Task: estimate the SevenNet-0 (machine-learned potential) result for KAuC2 (space group P42/mmc).
Answer: average volume per atom 27 Å^3/atom

Task: estimate the PBEsol result for orthorhombic Sr2Co2In intermetallic (space group Immm, no. 71) (non-spin-polarized).
Answer: average volume per atom 22 Å^3/atom

Task: estimate the r²SCAN+rVV10 result for hexagonal LaCoZn intermetallic (space group P-62m, no. 189).
Answer: average volume per atom 19 Å^3/atom

Q: What does r²SCAN give for orthorhombic ordered Si0.5Ge0.25Sn0.25 (space group Pmm2, no. 25)?
A: The average volume per atom is 24 Å^3/atom.

Q: What does r²SCAN give for tetragonal SrNi2Ga2 intermetallic (space group P4/nmm, no. 129)?
A: The average volume per atom is 18 Å^3/atom.

Q: What does r²SCAN+D3(BJ) give for orthorhombic CBr3F (tribromofluoromethane) (space group Pnma, no. 62)?
A: The average volume per atom is 26 Å^3/atom.

Task: estimate the r²SCAN result for tetragonal HfAl3 (hafnium trialuminide) (space group I4/mmm, no. 139).
Answer: average volume per atom 17 Å^3/atom

Q: What does r²SCAN give for MnAu6Zn2 (space group C2/c)?
A: The average volume per atom is 17 Å^3/atom.

Task: estimate the r²SCAN result for monoclinic lithium promethium dysprosium selenide (Li3Pm2DySe6) (space group C2/m, no. 12).
Answer: average volume per atom 24 Å^3/atom

Task: estimate the r²SCAN+U result for orthorhombic Fe3O2F4 (space group Cmmm, no. 65).
Answer: average volume per atom 11 Å^3/atom

Q: What does r²SCAN give for tetragonal thorium technetium silicide (ThTc2Si2) (space group I4/mmm, no. 139)?
A: The average volume per atom is 18 Å^3/atom.

Q: What does PET-MAD-S 1.6 (machine-learned potential) give for monoclinic titanium niobium silicide (TiNbSi2) (space group C2/m, no. 12)?
A: The average volume per atom is 15 Å^3/atom.

Task: estimate the r²SCAN+rVV10 result for tetragonal lanthanum magnesium platinum selenide (La2MgPtSe5) (space group I4/mcm, no. 140).
Answer: average volume per atom 26 Å^3/atom

Task: estimate the r²SCAN result for a random alloy of Bi12Ti0.667Sn0.333O20 (space group I23).
Answer: average volume per atom 16 Å^3/atom

Q: What does r²SCAN+rVV10 give for orthorhombic francium magnesium selenide (Fr2MgSe2) (space group Ibam, no. 72)?
A: The average volume per atom is 38 Å^3/atom.

Task: estimate the r²SCAN result for LaMnN3 (space group C2/m).
Answer: average volume per atom 14 Å^3/atom